In experiments on GaSe (P-6m2), the size of the birefringence is 0.34. In experiments on GaSe (phase not stated), the refractive index is 3 (at 514 nm, coarsely rounded value).
Q: What does an independent-particle absorption spectrum (r²SCAN, shifted to HSE06's gap) give for δ-GaSe (space group P63mc)?
A: The calculated absorption onset relative to the band gap is 0.33 eV, the 589 nm birefringence is 0.056 and the n(589 nm) is 2.93.